Calculated properties

## monoclinic zirconium(IV) oxide, Cl$_{O}$–Si$_{Zr}$
hybrid DFT (HSE06) results
remark: Cl_O–Si_Zr(+5) can rearrange into a lower defect; Cl_O–Si_Zr(+5) may not be converged; the host may rearrange around Cl_O–Si_Zr(+5)
M$_{tot}$ (q = +5): 0 Bohr magnetons

## Fe$_2$Se [Cmcm, no. 63]
r2SCAN+rVV10 results
average QTAIM atomic volume of Fe: 12.0 Å³
average QTAIM atomic volume of Se: 26.2 Å³

## sinoite (disilicon dinitride oxide), O$_{N}$–O$_{N}$
PBE0 results
remark: the host may rearrange around O_N–O_N(0)
binding energy of the complex for (O$_{N}$–O$_{N}$)$^{×}$ from O$_{N}$′ + O$_{N}^{•}$ (positive means attraction): 1.98 eV

## W$_2$Rh$_5$Pt$_5$ [C2/m, no. 12]
DFT (r2SCAN) results
per-atom electron population of the occupied W(5d) states: 4.7
DOS-weighted average of E − E$_F$ over occupied W 5d states: -3.82 eV
per-atom electron population of the occupied Rh(4d) states: 8.2
DOS-weighted average of E − E$_F$ over occupied Rh 4d states: -2.93 eV
per-atom electron population of the occupied Pt(5d) states: 8.8
DOS-weighted average of E − E$_F$ over occupied Pt 5d states: -4.17 eV

## tantalum disulphide [Pa$\bar{3}$, no. 205]
r2SCAN+D3(BJ) results
near-Fermi-level density of states (DOS, window half-width ≈ 0.4 eV): 0.816 states/eV per atom
E − E(R$\bar{3}$m): 404.9 meV/atom

## Rb$_3$TlO$_3$ [P2$_1$/c, no. 14]
DFT (r2SCAN) results
electron effective mass m*: 0.50 m_0

## SnSi4 [Imm2], In substituting for Sn, 1 in 10
DFT (LDA) results
computed E$_{gap}$ (HOMO-LUMO): 0.000 eV

## Ag6ScF12 [R-3]
DFT (r2SCAN) results
net magnetic moment μ: 0.16 Bohr magnetons per atom

## FrIn(SO4)2 [C2/m]
hybrid DFT (HSE06) results
computed band gap: 5.95 eV

## Na6PtF12 [P-1]
DFT (r2SCAN) results
computed band gap: 0.65 eV

## Sc$_5$Co$_2$Ni [I4/mcm, no. 140]
DFT (r2SCAN) results
absolute value of eQV_zz/h at the nickel nucleus: 1.92 MHz
frequency of the uppermost Ni NQR line: 0.961 MHz

## Sc$_2$Zn$_5$Al [Amm2, no. 38]
DFT (r2SCAN) results
ε′(633 nm): -8.6
imaginary part of the dielectric function at 633 nm: 18